Calculated properties

DFT-HSE06 predicts that the point defect Zn_Si in diamond cubic Si has a total magnetisation (charge state 0) of 2 μ_B, a total magnetisation (charge state -1) of 1 μ_B and a total magnetisation (charge state -2) of 0 μ_B.
DFT-HSE06 predicts that a nearest-neighbor La_Hf–Mg_Hf pair in HfO2 (space group Pca21) (remark: the host may rearrange around La_Hf–Mg_Hf(+1)) has a total magnetisation (charge state +1) of 2 μ_B.
DFT-HSE06 predicts that a nearest-neighbor Mg_Si–Si_C pair in 4H-SiC (remark: Mg_Si–Si_C(+4) may not be converged) has a total magnetisation (charge state +4) of 0 μ_B.
DFT-HSE06 gives a nearest-neighbor Si_Hf–H_i pair in HfSiO4 (space group I41/amd) (remark: some electrons of Si_Hf–H_i(-3) may be the host's own) a total magnetisation (charge state -3) of 0 μ_B.
DFT-HSE06 predicts that N on O's site next to interstitial F in monoclinic ZrO2 (space group P21/c) (remark: N_O–F_i(0) can rearrange into a lower defect; N_O–F_i can rearrange into a lower defect) has a total magnetisation (charge state 0) of 0 μ_B.
DFT-HSE06 predicts that a nearest-neighbor Li_Ga–Li_Ga pair in wurtzite GaN (space group P63mc) (remark: the host may rearrange around Li_Ga–Li_Ga(-1)) has a total magnetisation (charge state -1) of 1 μ_B.
DFT-HSE06 gives a nearest-neighbor Al_Si–Mg_Si pair in beta-Si3N4 (remark: the host may rearrange around Al_Si–Mg_Si(+1)) a total magnetisation (charge state +1) of 2 μ_B.
DFT-HSE06 gives N on O's site next to Y on Ge's site in alpha-quartz GeO2 (space group P3121) (remark: N_O–Y_Ge can rearrange into a lower defect; the host may rearrange around N_O–Y_Ge(+2)) a total magnetisation (charge state +2) of 0 μ_B.
DFT-HSE06 gives a nearest-neighbor N_O–v_O pair in bixbyite Y2O3 (remark: N_O–v_O(+5) may not be converged; another spin is within 0.1 eV) a total magnetisation (charge state +5) of 2 μ_B.